## ZnMg<sub>5</sub> [P-6m2]
PET-OMat-S (machine-learned potential) results
unit cell volume: 128.1 Å³
number of atoms in the cell: 6

## rock-salt TaC [Fm-3m]
LAK results
unit cell volume (8 atoms): 90.69 Å³

## SnSi5N8 [Pm]
PBEsol results
unit cell volume: 158.6 Å³
number of atoms in the cell: 14
volume per atom: 11.33 Å³

## RbK5As2 [P3m1]
r2SCAN results
unit cell volume: 304.7 Å³
number of atoms in the cell: 8